Computed values

When unstrained MgSe (zinc blende, F-43m) is measured, the band gap is 4.05 eV (300 K). With rMGGAC, we obtain for wurtzite magnesium selenide in P6₃mc, No. 186 (-1% biaxial strain parallel to (0001)) a calculated band gap Eg of 4.27 eV. With r²SCAN, we obtain for O₁₁Se₂V₂ in C2/c, No. 15 an E(VB) − E(VB−1) of 0.00 eV.